Calculated properties

* Al8 Cu4 Np1 (110) (I4/mmm, tetragonal), 2 Cu termination above 2 Al: r²SCAN vacuum work function 4.3 eV
* Hg1 In2 Pt3 (P4/mmm, tetragonal), (001) biaxial strain, ε = +4.5%: GGA-PBEsol (remark: doubtful) elastic strain energy 5.091 meV/atom
* Ga2 Ge4 Ir4 Sr1 (I$\bar{4}$2m, tetragonal): r²SCAN band gap pressure coefficient 0.1 meV/GPa, computed bandgap volume deformation potential α$_{V}$ -0.02 eV, computed dE_g^dir/d ln V -0.05 eV, bulk modulus 150 GPa
* Ni8 Sc3 Zn1 (R3m, rhombohedral): r²SCAN modulus of rigidity 66.9 GPa, modulus of elasticity 176 GPa, Poisson's ratio 0.32, ρ$_{calc}$ 7.16 g/cm³, bulk modulus 160 GPa, universal elastic anisotropy index 0.30
* Cu2 Nb3 Ti2 (C2/m, monoclinic): r²SCAN normalized volume derivative of the magnetic moment, (V/M)(dM/dV) 1.67, bulk modulus 146 GPa
* As3 Au1 Hf1 La1 (P2$_{1}$/m, monoclinic): r²SCAN volume-normalized absorption cross section of a small nanosphere in water (400–700 nm) 12 μm²/μm³, volume-normalized absorption cross section of a small nanosphere in water (700–1350 nm) 6.8 μm²/μm³
* F6 Sn1 Zr1 (Fm$\bar{3}$m, cubic), electrons: HSE06 + SOC Seebeck coefficient (1e+18 cm⁻³ doping, 300 K) -626 μV K⁻¹, Seebeck coefficient (1e+19 cm⁻³ doping, 300 K) -428 μV K⁻¹, Seebeck coefficient (1e+20 cm⁻³ doping, 300 K) -237 μV K⁻¹, Seebeck coefficient (1e+21 cm⁻³ doping, 300 K) -86 μV K⁻¹
* Cu3 La3 Sb4 (I$\bar{4}$3d, cubic), Sn-on-Sb substitution ($\mathrm{Sn_{Sb}}$), in the growth limit that most favours this defect: r2SCAN with HSE06 band edges formation energy at the VBM for charge state 0 1.01 eV, formation energy at the VBM for charge state -1 1.03 eV
* NiCO$_{3}$ (nickel(II) carbonate) (R$\bar{3}$c, rhombohedral), (10$\bar{1}$4) surface, O termination above NiCO, from the bulk band edges: HSE VBM depth below vacuum 8.3 eV
* Ag1 Co1 Sn4 (P4/mmm, tetragonal): r²SCAN ρ$_{calc}$ 7.952 g/cm³, nearest-neighbor distance averaged over all atoms 2.733 Å, a-axis length 4.465 Å, cell length c 6.721 Å, ⟨d$_{NN}$⟩ (Ag site, 8-fold coordination) 2.894 Å
* Mg2AuBi (P4/mmm): r²SCAN ω$_{p}$ 8.13 eV, square root of the mean-square Fermi velocity 13.6 ×10⁵ m/s, ρλ 10.5 ×10⁻¹⁶ Ω m², minimum plasma energy ħω_p 7.10 eV, maximum plasma frequency 8.59 eV, product of bulk resistivity and mean free path (ρ$_{0λ}$) along the optimal axis 9.72 ×10⁻¹⁶ Ω m²
* Ag1 C1 Ir1 Sr2 (P4/mmm, tetragonal): r²SCAN density of states at the Fermi energy including spin-orbit interaction 0.35 per eV per atom
* Cl6 Hg1 Rb1 Tl1 (P312, trigonal): PET-OMAD-S (machine-learned potential) min. optical phonon freq. at Γ (imag. as negative) 26.98 cm^-1
* Rb3 Ta1 Te4 (I$\bar{4}$3m, cubic): r2SCAN + SOC split-off energy Δ$_{so}$ 0.42 eV, hole-band spin splitting 0.00 meV, CB spin splitting 0.00 meV
* SrIn2SnO6 (R-3), at 600 K: r²SCAN 50% quantile of the κ$_{L}$-weighted phonon frequency distribution 61 cm^-1, 90% quantile of the κ$_{L}$-weighted phonon frequency distribution 168 cm^-1
* Bi(0001)–Zr-terminated CaZrO$_{3}$(010) interface: r2SCAN+rVV10 (remark: this method failed a lab check: a work of adhesion's change between two substrates) work of separation 0.42 J/m^2, work of adhesion W$_{ad}$ (at most 2γ_metal) 0.42 J/m^2, wetting angle θ 70 °
* In$_{0.1875}$Al$_{0.3125}$Ga$_{0.5}$N/GaN, strained to GaN (0001): HSE06 + SOC (remark: this method failed a lab check: barrier for holes) VBM of In$_{0.1875}$Al$_{0.3125}$Ga$_{0.5}$N relative to GaN 0.000281 eV
* Al3 Rh1 Y1 (Pnma, orthorhombic): r²SCAN reflectivity at 450 nm 41 %, reflectivity at 550 nm 42 %, reflectivity at 633 nm 53 %, reflectivity at 650 nm 54 %
* Mg1 Sc3 Sn1 Zr3 (Pm, monoclinic): r²SCAN ρ$_{calc}$ 5.028 g/cm³, nearest-neighbor distance averaged over all atoms 3.118 Å, a-axis length 6.329 Å, b 5.188 Å, cell length c 6.376 Å, lattice angle β of the conventional cell 119.5 °
* a-SnSbTe (atomic ratio Sn:Sb:Te = 10:14:76): r2SCAN+rVV10 (remark: a learned potential made the glass; this method failed its lab check; its conductivities tend to be low) κ$_{AF}$ at 600 K 0.160 W/m·K
* Ag1 Nb1 O8 P2 (C2/m, monoclinic), electrons: HSE06 + SOC Seebeck coefficient (1e+18 cm⁻³ doping, 300 K) -611 μV K⁻¹, Seebeck coefficient (1e+19 cm⁻³ doping, 300 K) -414 μV K⁻¹, Seebeck coefficient (1e+20 cm⁻³ doping, 300 K) -227 μV K⁻¹, Seebeck coefficient (1e+21 cm⁻³ doping, 300 K) -90 μV K⁻¹
* La2 P1 Se1 (P4/mmm, tetragonal), using the La$_{2}$AsSe cell parameters: optPBE-vdW in-plane ρ$_{0}$ × λ (⊥ c) 21.06 10⁻¹⁶ Ω m², ρ$_{0λ}$ along c 21.53 10⁻¹⁶ Ω m²
* Ge2 Np1 Pd2 (I4/mmm, tetragonal): r²SCAN number of 6d electrons per neptunium atom in filled states 2.2, normalized first moment of the occupied Np 6d projected density of states about E$_{F}$ -2.80 eV, number of 5f electrons per neptunium atom in filled states 4.1, normalized first moment of the occupied Np 5f projected density of states about E$_{F}$ -0.95 eV, number of 4d electrons per palladium atom in filled states 9.2, normalized first moment of the occupied Pd 4d projected density of states about E$_{F}$ -3.46 eV
* Ga1 S6 Y3 (R3, rhombohedral): r2SCAN's bands fitted to HSE06's (with spin-orbit coupling) HSE06+SOC band gap of the bands used 2.53 eV
* WTeS/MoTeSe van der Waals heterostructure: r2SCAN+rVV10 binding energy per unit area 17.66 meV/Å², vertical distance between the layers 3.424 Å, interfacial dipole 0.034 eV
* Cs2TlSb (P21/m), (010) surface, 7.1 Å film: HSE specific surface energy 0.2 J/m^2
* Mn3InO6 (Ia-3): r²SCAN bulk modulus B 165 GPa
* Ca2NiZn3Ga4 (P-4m2): r²SCAN mean Bader charge on calcium atoms 1.40 e, mean Bader charge on nickel atoms -0.50 e, mean Bader charge on zinc atoms -0.33 e, mean Bader charge on gallium atoms -0.33 e
* Be substituting for Ga at the Pt(311)/GaN(10$\bar{1}$0) interface, sheet concentration of 2.02×10¹⁴ atoms/cm²: r²SCAN (remark: an idealized interface; this method failed its lab check on Si and Ge) site energy when replacing gallium in the interior of GaN, with the main interface site taken as zero 1.33 eV, relative energy (Ga-site substitution in the 6th GaN atomic layer vs. main interfacial site) 1.16 eV, relative energy ΔE at the substitutional Ga site in the third atomic layer of GaN (main interface site taken as zero) 0.69 eV, site energy when replacing gallium in the second atomic layer of GaN, with the main interface site taken as zero 0.34 eV, relative energy E$_{rel}$ at the gallium site in the 1st atomic plane of GaN (main interface site taken as zero) 0.00 eV
* Mo3 Ta1 W2 (P4/mmm, tetragonal): GGA-PBEsol mean atomic volume 16 Å^3/atom
* L12 TiCo$_{3}$ (Pm$\bar{3}$m, cubic): r²SCAN net magnetization 0.7 μB/atom
* Ag2 Mn1 Ni1 O4 (P2/m, monoclinic): r2SCAN+U, with PBEsol+U's ε∞ low-frequency dielectric constant 14